formula, symmetry, theory, remark, result
K16Mo7O29, Pm, r2SCAN meta-GGA, -, total magnetic moment per formula unit 0.00 μB
Ca2NaS4Sb, Fmm2, r2SCAN meta-GGA, -, magnetic moment 0.00 μB per formula unit
AsKSe2, Cc, r2SCAN meta-GGA, -, net moment per formula unit 0.00 μB
B2CNdPt2, I4/mmm, r2SCAN+rVV10, 4f moments left out, net magnetic moment 0.00 μB/formula unit
Zr2V2Co15, R-3m, r2SCAN meta-GGA, -, net moment 21.38 μB/formula unit
BaCuO6S, P312, GAM, another spin order may be lower, total magnetic moment 1.00 μB per formula unit
BiO3Ru, Pm-3m, DFT (PBEsol), another spin order may be lower, total spin moment per formula unit 0.88 μB
Cl10Mg3Rb4, I4/mmm, r2SCAN+rVV10, -, magnetic moment per formula unit 0.00 μB
O6Pt2Ti, Pnn2, r2SCAN meta-GGA, -, net magnetic moment 0.00 μB per formula unit
C4K2N4Ni, P2_1/c, r2SCANh, -, magnetic moment per formula unit 0.00 μB
Al3As4Ga, I-42m, r2SCAN meta-GGA, -, total spin moment per formula unit 0.00 μB
C4H12CuN2O4, P21/c, r2SCAN meta-GGA, -, magnetic moment 1.00 μB/formula unit
CuCr2O4, Fd-3m, HSE06 hybrid DFT, -, net moment per formula unit 5.00 μB
C7Ni2Os2Ta9, I4/mmm, r2SCAN meta-GGA, -, net moment 0.00 μB/formula unit
F9KV3, Amm2, r2SCAN+U, -, total magnetic moment 7.00 μB/formula unit
BCo2FO3, R-3c, r2SCAN meta-GGA, not the ground state, total spin moment 6.00 μB per formula unit
K2PtSb2, Cmcm, DFT (PBE), -, net moment 0.00 μB/formula unit
cubic Cl3CsMn, -, PBE0, -, net magnetic moment 0.00 μB/formula unit
Cl6LiTl2Y, Fm-3m, r2SCAN meta-GGA, -, net magnetic moment 0.00 μB per formula unit
Al6Bi2C9Hf4NaZr2, P-3m1, r2SCAN meta-GGA, -, total spin moment 0.00 μB per formula unit
CrMo2V, Cmme, r2SCAN meta-GGA, -, total spin moment 0.00 μB/formula unit
CsFe4Te4, Imm2, r2SCAN meta-GGA, -, total magnetic moment per formula unit 0.00 μB
PbThO2(TeO3), Cm, r2SCANh, -, net moment 0.00 μB/formula unit
SrEu3O4, Pm-3m, DFT (PBE), -, total magnetic moment per formula unit 20.94 μB